Computed values

[r²SCAN+rVV10] Al₂SiTe(211) surface [I4̄2d]: surface formation energy = 0.89 J/m2
[BEEF-vdW] Sc₅SbSe₄(100) surface [Immm], film thickness 11.0 Å (remark: doubtful: it includes the strain energy of another functional's geometry): surface formation energy = 0.36 J/m2
[MACE-MPA-0 (machine-learned potential)] Ta₂SnO₆(110) surface [C2/m], film thickness 7.1 Å (remark: doubtful: the cells may differ in a second way, such as a distortion that only some of them made, so their differences needn't come from the stated change): surface formation energy = 0.53 J/m2
[HSE06] Ti₂Rh(001) surface [Cmcm], film thickness 4.3 Å (remark: doubtful: it includes the strain energy of another functional's geometry): surface formation energy = 2.00 J/m2
[HSE06] CaO2 [Pna21], (100) surface, 7.0 Å film: surface formation energy = 1.14 J/m2
[r2SCAN] Pd₃B(010) surface [Pnma]: surface formation energy = 1.57 J/m2
[r2SCAN] Cu3Si [I4/mmm], (112) surface, ending in Cu3Si over Cu3Si: surface formation energy = 1.16 J/m2
[r2SCAN] TlAuGeTe₃(101) surface [I422]: surface formation energy = 0.23 J/m2
[r²SCAN+rVV10] SrPt₂As₂(102̄) surface [P2₁/c]: surface formation energy = 0.91 J/m2
[PBEsol] NiAl(112̄0) surface [P3m1], film thickness 6.8 Å: surface formation energy = 1.56 J/m2
[r2SCAN] Ag₂S₃(111) surface [Fdd2]: surface formation energy = 0.21 J/m2
[r²SCAN+rVV10] La₄Cu₂O(114) surface [I4/mmm]: surface formation energy = 1.05 J/m2
[r2SCAN] Sr₃Ta₄O₁₂(411) surface [Im3̄m]: surface formation energy = 1.40 J/m2
[r2SCAN] MnFe6Ga3 [P21/m], (100) surface: surface formation energy = 1.82 J/m2
[r2SCAN] TlLaS₂(0001) surface [R3̄m] (remark: may be polar): surface formation energy = 0.74 J/m2
[HSE06] CuBO₂(110) surface [I4̄2d], film thickness 9.1 Å: surface formation energy = 0.40 J/m2
[r2SCAN] LaRhSi₃(100) surface [I4mm], top layer LaRhSi₃, then LaRhSi₃: surface formation energy = 1.20 J/m2
[r²SCAN+U+rVV10] triclinic NiV₂O₆(120) surface (remark: perhaps lowered by a distortion): surface formation energy = 0.96 J/m2
[r2SCAN] Sr₃Ir₂O₇(100) surface [P2/c]: surface formation energy = 0.64 J/m2
[r2SCAN] BaCuP(0001) surface [P6₃/mmc], top layer a half layer of Ba, then CuP: surface formation energy = 0.93 J/m2
[r2SCAN] Sr₃La₄Ge₁₃(010) surface [Cmcm]: surface formation energy = 0.39 J/m2
[PBEsol] W₂MnB₄(001) surface [Immm]: surface formation energy = 2.44 J/m2
[r2SCAN] CaLaNd₂Te₄(100) surface [P4/mmm]: surface formation energy = 0.44 J/m2
[r2SCAN] BeGa₂SiN₄(010) surface [Pc] (remark: may be polar): surface formation energy = 2.54 J/m2
[r2SCAN] Al₆C₃N₂(0001) surface [R3̄m]: surface formation energy = 1.17 J/m2
[SG4] ordered InP₀.₄As₀.₂Sb₀.₄(100) surface [Imm2], film thickness 4.4 Å (remark: doubtful: it includes the strain energy of another functional's geometry): surface formation energy = 0.41 J/m2
[r2SCAN] V₃Ru₄Si(011̄8) surface [R3̄m]: surface formation energy = 2.51 J/m2
[r²SCAN+U] Na₂Mn(SO₄)₂(111) surface [C2/c] (remark: perhaps lowered by a distortion): surface formation energy = 0.39 J/m2
[r2SCAN] Cu₂As(100) surface [P4/nmm], top layer a half layer of Cu₂As, then Cu₂As: surface formation energy = 0.79 J/m2
[PET-OMat-S (machine-learned potential)] Li₂CaAg₂P₂(101̄1) surface [R3̄m], film thickness 3.6 Å: surface formation energy = 0.88 J/m2
[r2SCAN] Ir₂NiO₆(001) surface [P4₂/mnm], film thickness 4.6 Å (remark: doubtful: it includes the strain energy of another functional's geometry): surface formation energy = 2.92 J/m2
[r²SCAN+D3(BJ)] YRh2Sn [P63/mmc], (10-10) surface, 11.5 Å film: surface formation energy = 2.03 J/m2